Simulation summary

Calculations on C15 HfV$_2$ (Fd$\bar{3}$m) with LAK (remark: in its own antiferromagnetic order) yield a total magnetic moment per atom of 0.00 μB/atom.
Calculations on Bi1 La3 O4 Se3 (Amm2) with r2SCAN shifted to the HSE06 gap yield a long-wavelength limit of the optical refractive index n$_∞$ of 2.71, an electronic contribution to the dielectric constant of 7.37, a refractive index at 589 nm of 3.20, a long-wavelength birefringence of 0.866, a birefringence (λ = 589 nm) of 1.736 and an E$_{onset}$ (direct absorption, α = 1/μm) of 2.39 eV.
Calculations on C$_{15}$H$_{17}$NO$_4$ (P$\bar{1}$) with r2SCAN+rVV10 yield a computed smallest valence-to-conduction band separation at the same k-point of 3.18 eV.
With r2SCAN, we obtain for Mg4B6O12Se (I-43m) (at 600 K) a phonon frequency below which 50% of the heat is carried for a grain size of 100 nm of 129 cm^-1 and a phonon frequency below which 90% of the heat is carried for a grain size of 100 nm of 612 cm^-1.